First-principles data

- Ti₂SbP (No. 194): r²SCAN CIELAB lightness 72, CIELAB a* (+ red, − green) 4, b* -6, C*ab 7